First-principles data

When electrons in cubic CsSnBr3 (Pm-3m) is calculated with HSE06 + SOC, the Seebeck coefficient at 600 K (doping 1e+18 per cm³) is -327 μV/K, the Seebeck coefficient at 600 K (doping 1e+19 per cm³) is -187 μV/K and the Seebeck coefficient at 600 K (doping 1e+20 per cm³) is -100 μV/K.
We ran HSE06 on holes in TbN (Fm-3m) and found that its Seebeck coefficient at 600 K (doping 1e+18 per cm³) is 600 μV/K, its Seebeck coefficient at 600 K (doping 1e+19 per cm³) is 405 μV/K, its Seebeck coefficient at 600 K (doping 1e+20 per cm³) is 217 μV/K and its Seebeck coefficient at 600 K (doping 1e+21 per cm³) is 91 μV/K.
We ran r2SCAN + SOC on electrons in Ba(IO3)2 (C2/c) and found that its Seebeck coefficient at 600 K (doping 1e+18 per cm³) is -689 μV/K, its Seebeck coefficient at 600 K (doping 1e+19 per cm³) is -491 μV/K, its Seebeck coefficient at 600 K (doping 1e+20 per cm³) is -294 μV/K and its Seebeck coefficient at 600 K (doping 1e+21 per cm³) is -106 μV/K.
When holes in Ag2Sc2ZrS6 (P-31m) is calculated with r2SCAN + SOC (remark: The undoped crystal's own electrons and holes change the coefficient by 10 μV/K or more up to 10¹⁸ per cm³ at 900 K, and the second set's often at heavier doping and lower temperature too. Those values hang on the gap, and on giving electrons and holes the same relaxation time. r2SCAN usually makes a gap too narrow. HSE06 gives these bands a gap of 1.69 eV), the Seebeck coefficient at 600 K (doping 1e+18 per cm³) is 694 μV/K, the Seebeck coefficient at 600 K (doping 1e+19 per cm³) is 496 μV/K, the Seebeck coefficient at 600 K (doping 1e+20 per cm³) is 298 μV/K and the Seebeck coefficient at 600 K (doping 1e+21 per cm³) is 108 μV/K.
We ran HSE06 + SOC on electrons in TiGeO4 (I-4m2) and found that its Seebeck coefficient at 600 K (doping 1e+18 per cm³) is -672 μV/K, its Seebeck coefficient at 600 K (doping 1e+19 per cm³) is -474 μV/K, its Seebeck coefficient at 600 K (doping 1e+20 per cm³) is -276 μV/K and its Seebeck coefficient at 600 K (doping 1e+21 per cm³) is -88 μV/K.
When holes in Zr3Pt4Sb4 (I-42m) is calculated with HSE06 + SOC, the Seebeck coefficient at 600 K (doping 1e+18 per cm³) is 648 μV/K, the Seebeck coefficient at 600 K (doping 1e+19 per cm³) is 451 μV/K, the Seebeck coefficient at 600 K (doping 1e+20 per cm³) is 262 μV/K and the Seebeck coefficient at 600 K (doping 1e+21 per cm³) is 100 μV/K.
When holes in Au3AsS3 (R3c) is calculated with r2SCAN + SOC, the Seebeck coefficient at 600 K (doping 1e+18 per cm³) is 707 μV/K, the Seebeck coefficient at 600 K (doping 1e+19 per cm³) is 510 μV/K, the Seebeck coefficient at 600 K (doping 1e+20 per cm³) is 317 μV/K and the Seebeck coefficient at 600 K (doping 1e+21 per cm³) is 151 μV/K.
When electrons in HgAu2F8 (P4/mcc) is calculated with HSE06 + SOC, the Seebeck coefficient at 600 K (doping 1e+18 per cm³) is -614 μV/K, the Seebeck coefficient at 600 K (doping 1e+19 per cm³) is -416 μV/K, the Seebeck coefficient at 600 K (doping 1e+20 per cm³) is -226 μV/K and the Seebeck coefficient at 600 K (doping 1e+21 per cm³) is -76 μV/K.